First-principles data

BaP (space group No. 61) by r²SCAN+rVV10 → energy above the hull (EAH) 20 meV atom⁻¹, cohesive energy Ec 4.11 eV atom⁻¹, mass density 4.32 g/cm³
Zr4TiTe4 (space group No. 87) by vdW-DF-cx → net magnetic moment μ 0.00 μB/atom
Sc2NH2 (space group P-3m1) by r2SCAN → shortest Sc–H bond length 2.05 Å, shortest Sc–N bond length 2.25 Å
Co4ZnGa11 (space group No. 10) by r2SCAN (remark: metallic, and in good metals electrons carry most of the heat) → B/G 1.71, longitudinal acoustic velocity 5.29 km/s, shear-wave speed cs 3.03 km/s, average sound speed v_avg 3.37 km/s, ΘD 405 K, minimum lattice thermal conductivity κ_min 1.0 W/mK